DFT results

Task: estimate the HSE result for Ga8As7N (space group F-43m).
Answer: conventional cell volume 1360 Å³ and number of atoms in the cell 64

Q: What does r²SCAN give for ZrScS$_3$ (space group P2$_1$/m, No. 11)?
A: The unit cell volume (Z = 2) is 213.7 Å³.

Task: estimate the r²SCAN+rVV10+SOC result for PbCs$_2$F$_2$Cl$_2$ (space group I4/mmm, No. 139).
Answer: unit-cell volume (14 atoms) 404.3 Å³ and volume per atom 28.88 Å³

Task: estimate the SevenNet-l3i5 (machine-learned potential) result for NbSi$_7$C$_8$ (space group R3m, No. 160).
Answer: cell volume (hexagonal axes) 525.5 Å³ and number of atoms in the cell 48

Task: estimate the HSE result for Bi$_4$Sr$_4$K$_2$RbCs (space group I4mm, No. 107).
Answer: cell volume 1152 Å³ and number of formula units Z 2

Q: What does PBE+D4+SOC give for In2GaAlS6 (space group R3)?
A: The unit cell volume (hexagonal axes) is 591.9 Å³ and the number of atoms in the cell is 30.

Q: What does r²SCAN+rVV10 give for Am(SO$_4$)$_2$·4H$_2$O (space group Fddd, No. 70)?
A: The unit cell volume is 1768 Å³ and the number of atoms in the cell is 184.

Task: estimate the SCAN+rVV10 result for NiLa$_2$Si (space group R3m, No. 160).
Answer: unit cell volume (hexagonal axes) 267.1 Å³ and number of formula units Z 3

Q: What does GGA-PBEsol give for BiPb$_3$O$_6$ (space group R$\bar{3}$, No. 148)?
A: The cell volume V (hexagonal axes) is 475.5 Å³ and the number of formula units Z is 3.

Task: estimate the r²SCAN result for Fe$_2$Sr$_2$OSe$_2$F$_2$ (space group I4/mmm, No. 139).
Answer: unit cell volume (18 atoms) 310.5 Å³

Q: What does PBE+D3 give for MgAl$_2$O$_4$ spinel?
A: The conventional cell volume is 544.3 Å³ and the number of atoms in the cell is 56.

Q: What does MACE-MPA-0 (machine-learned potential) give for NiNbSi$_2$ (space group P4/nmm, No. 129)?
A: The conventional cell volume is 112.3 Å³, the number of formula units Z is 2 and the volume per atom is 14.04 Å³.

Task: estimate the GGA-PBEsol result for Fe$_4$GdMg (space group F$\bar{4}$3m, No. 216) (remark: not the ground state).
Answer: volume of the conventional unit cell 343.7 Å³ and number of atoms in the cell 24

Q: What does HSE give for TlNaFr$_2$F$_6$ (space group Fm$\bar{3}$m, No. 225)?
A: The conventional cell volume is 775.8 Å³ and the number of formula units Z is 4.

Task: estimate the r²SCAN+rVV10 result for CdZnS2 (space group Cmmm).
Answer: cell volume V 370.7 Å³, number of formula units Z 4 and volume per atom 23.17 Å³

Q: What does vdW-DF3-opt2 give for Zr6PdSe2 (space group P-62m)?
A: The unit cell volume is 178.7 Å³, the number of atoms in the cell is 9 and the volume per atom is 19.85 Å³.

Q: What does HSE give for ZrNaK$_2$OF$_5$ (space group I4mm, No. 107)?
A: The unit cell volume is 324.1 Å³ and the number of atoms in the cell is 20.

Task: estimate the MACE-MPA-0 (machine-learned potential) result for Na$_3$InSe$_2$ (space group Pmmm, No. 47).
Answer: volume of the conventional unit cell 200.1 Å³ and number of formula units Z 1

Task: estimate the HSE result for W$_2$ScAgO$_8$ (space group C2/m, No. 12).
Answer: volume of the unit cell (48 atoms) 570.7 Å³

Q: What does SevenNet-l3i5 (machine-learned potential) give for NiRhRu$_2$ (space group P2/m, No. 10)?
A: The volume of the unit cell is 53.64 Å³ and the number of atoms in the cell is 4.

Q: What does r²SCAN give for Cd$_3$BeSe$_2$Te$_2$ (space group Cmm2, No. 35)?
A: The unit cell volume (Z = 2) is 455.7 Å³.

Task: estimate the rev-vdW-DF2 result for rock-salt GeSe (space group Fm$\bar{3}$m, No. 225).
Answer: unit-cell volume 179.3 Å³ and number of formula units Z 4

Q: What does PET-OMat (a learned potential that was trained on PBE), at its own relaxed structure and not DFT's give for C16 NiZr$_2$?
A: The volume of the conventional unit cell is 221.4 Å³, the number of atoms in the cell is 12 and the volume per atom is 18.45 Å³.

Task: estimate the PET-OMAD-S (machine-learned potential) result for Cs2Te5 (space group C2/m).
Answer: unit cell volume (Z = 2) 555.9 Å³